Mn2Ag5Ga (Pbam) was studied in DFT-HSE06 (remark: not the ground state), where its density of states within about 0.4 eV of the Fermi level equals 0.306 states/eV per atom, its spin polarisation near the Fermi level equals -12.31 % and its largest spin moment on one atom equals 4.612 μB.

TaNi2Pt (I-4m2, #119) was studied in DFT-r2SCAN (remark: metallic, and in good metals electrons carry most of the heat), where its bulk over shear modulus equals 2.52, its longitudinal sound speed equals 5.07 km/s, its transverse sound speed equals 2.58 km/s, its mean sound speed equals 2.89 km/s, its Debye temperature equals 364 K and its minimum lattice thermal conductivity equals 1.0 W/(m K).

Within DFT-r2SCAN, tau-Zr(HPO4)2 is found to have an energy above hull of 2 meV/atom, a cohesive energy of 5.51 eV/atom and a density of 2.71 g/cm³. In the lab, Zr(HPO4)2 (α) shows a density of 2.62 g/cm³.

KBa2Bi2O7 (I4mm, #107) was studied in DFT-r2SCAN, where its wavelength (dip in reflectance) equals 580 nm and its reflectance (dip in reflectance) equals 5 %.

Within DFT-r2SCAN, a (11-2) slab of triclinic RuP4 (P-terminated, with P, 2 P, P, P and 3 Ru beneath) is found to have an outer atoms move out from slab middle (P) of -0.07 Å.

ordered In0.8Al0.2As0.2Sb0.8 (R3m, #160) was studied in DFT-HSE06, where its volume equals 32.5 Å³ per atom.

Within DFT-r2SCAN, a (10-11) slab of HfZrCN (R3m, #160) (terminated by a half layer of Zr, with C beneath) is found to have a work function of 2.22 eV.

Within DFT-r2SCAN, ZrOF2 (Pnna, #52) is found to have a bulk over shear modulus of 2.89, a longitudinal sound speed of 3.66 km/s, a transverse sound speed of 1.78 km/s, a mean sound speed of 2.00 km/s, a Debye temperature of 228 K and a minimum lattice thermal conductivity of 0.59 W/(m K).

Within DFT-r2SCAN, Ta2NbAlB8 (P6/mmm, #191) is found to have a states at Fermi level with spin-orbit coupling of 0.24 per eV per atom and a cohesive energy with spin-orbit coupling of 6.75 eV/atom.

Within DFT-r2SCAN, BaFe4B4 (P42/n, #86) is found to have a states at the Fermi level of 0.24 per eV per atom.

Within DFT-r2SCAN, ordered HfGa0.5Al0.5 (P21/m, #11) is found to have a mean Bader basin volume (Hf) of 17.1 Å³, a mean Bader basin volume (Ga) of 22.9 Å³ and a mean Bader basin volume (Al) of 16.8 Å³.

Within DFT-r2SCAN, La4CoBi (C2/c, #15) is found to have an electrons per atom (filled shells, Bi 6s) of 1.6, a band centre from the Fermi level (filled shells, Bi 6s) of -11.01 eV, an electrons per atom (filled shells, Bi 6p) of 3.6 and a band centre from the Fermi level (filled shells, Bi 6p) of -2.64 eV.